Compound, Symmetry, Theory, Remark, Net moment per formula unit [μB]
Cu4(SO4)Te, "P1, No. 1", r²SCAN+rVV10, the magnetic order is undecided, 0.5
Ru3Co5Si8, Cm, DFT-PBE, another spin order may be lower, 0.81
rubidium thulium oxide (RbTmO2), "R-3m, No. 166", DFT-PBEsol, other calculations of this phase find no net moment, 2.0
calcium chloride (CaCl2), "P-3m1, No. 164", vdW-DF3-opt2, -, 0.00
sodium iron zinc arsenide (Na4Fe3ZnAs4), "Pmm2, No. 25", TPSS, another spin order may be lower, 8.32
Gd-Pd compound GdPd3, "Pm-3m, No. 221", HSEsol, -, 7.1
Ti4S3O3, "C2, No. 5", DFT (LDA), -, 0.22
Fe2PCl, P4mm, DFT (LDA), another spin order may be lower, 4.21
MgCr2ZrTe5, P63mc, r²SCAN+rVV10, the magnetic order is undecided, 7.41
cesium strontium manganese bromide (Cs2SrMnBr6), "Fm-3m, No. 225", HSEsol, another spin order may be lower, 5.0
Pd-Pt-Au compound Pd4PtAu3, "I4/mmm, No. 139", DFT-r2SCAN, -, 1.18
AlAsO4, Cmcm, DFT-r2SCAN, -, 0.00